DFT results

Ba<sub>3</sub>Sb<sub>2</sub>O (space group Cmcm, #63); r²SCAN+rVV10; calculated least direct gap with spin-orbit coupling: 0.60 eV
RbCa<sub>2</sub>IO<sub>6</sub> (space group Pnnm, #58); r2SCAN; calculated least direct gap with spin-orbit coupling: 3.54 eV
BiGaS<sub>3</sub> (space group Ama2, #40); r²SCAN+rVV10; calculated least direct gap with spin-orbit coupling: 1.66 eV
Ta<sub>3</sub>SeCl<sub>7</sub> (space group P3m1, #156); r²SCAN+rVV10; calculated least direct gap with spin-orbit coupling: 1.03 eV
HgGaCl<sub>4</sub> (space group P-1, #2); r²SCAN+rVV10; calculated least direct gap with spin-orbit coupling: 3.28 eV